Calculated properties

CrMo3 (Fm-3m) by DFT (r2SCAN) → compression modulus 228 GPa
I-42m Zr3GeO8(001) on I23 Bi12GeO20(100) by r²SCAN+rVV10 → ideal work of separation (W_sep) 1.17 J/m^2, d_min (film–substrate) 2.10 angstrom, interface dipole Δ 1.22 eV
Cd5ZnSSe5 (R3), -0.5% biaxial strain in the (0001) plane by hybrid DFT (HSE06) → average volume per atom 27.2 Å3/atom
In3Al13S21 (Cm) by r²SCAN shifted to the HSE06 gap → direct absorption onset at α = 1 μm⁻¹ 3.90 eV, theoretical offset of the absorption onset above the band gap 0.14 eV, direct absorption onset at α = 10 μm⁻¹ 4.19 eV, direct-transition absorption coefficient α(589 nm) 0.00 per μm, maximum theoretical PV efficiency for a 0.5-micrometer-thick absorber (direct absorption only) 0.1 %
GeB4O7 (Pmn2_1) by DFT (r2SCAN) → optical dielectric constant 3.52, ε_ionic 7.04, refractive index n 1.88, optical anisotropy Δn 0.046, below-gap reflectance 0.093, electronic contribution to the polarizability 10.8 Å³ per formula unit
LaAuBi (P63/mmc), Ag substituting for Au, 1 in 12 by DFT-PBEsol → energy of substitution 0.44 eV
ZnSiN2 (100) on ZnO (10-10) by r²SCAN+rVV10 with HSE06 band edges → valence band discontinuity ΔEv (positive if higher in ZnSiN2) 0.589 eV, conduction band discontinuity ΔEc (positive if higher in ZnSiN2) 2.95 eV
CdAg2SiTe4 (I-42m), hole transport by r²SCAN + SOC (remark: The undoped crystal's own electrons and holes change the coefficient by 10 μV/K or more up to 10¹⁸ per cm³ at 600 K and up to 10¹⁹ at 900 K, and the second set's often at heavier doping and lower temperature too. Those values, of which some even have their sign reversed, hang on the gap, and on giving electrons and holes the same relaxation time. r2SCAN usually makes a gap too narrow. HSE06 gives these bands a gap of 0.90 eV) → maximum power factor divided by relaxation time at 300 K 9.4 ×10¹⁰ W/(m K² s), maximum power factor divided by relaxation time at 600 K 28 ×10¹⁰ W/(m K² s), maximum power factor divided by relaxation time at 900 K 45 ×10¹⁰ W/(m K² s)
InSbS4 (P2/m), at 300 K by r²SCAN+rVV10 → median heat-carrier MFP 58 nm, median velocity of the phonons responsible for heat conduction 2.9 km/s, median lifetime of heat-carrying phonons 18 ps
MoZrS4 (Pm), +1.5% equibiaxial strain in (001) by r²SCAN+D3(BJ) → lowest zone-centre optic mode frequency (negative when imaginary) 109.7 cm⁻¹
Y2Cu2O2TeSe (P4mm), electrons by r²SCAN + SOC → 300 K Seebeck coefficient when doped to 1e+18 carriers per cubic centimeter -364 μV K⁻¹, 300 K Seebeck coefficient when doped to 1e+19 carriers per cubic centimeter -178 μV K⁻¹, 300 K Seebeck coefficient when doped to 1e+20 carriers per cubic centimeter -62 μV K⁻¹, 300 K Seebeck coefficient when doped to 1e+21 carriers per cubic centimeter -69 μV K⁻¹
Ga3Ba2Si (P6/mmm) by hybrid DFT (HSE06) → density of states N(E) averaged over approximately EF ± 0.4 eV 0.363 states/eV per atom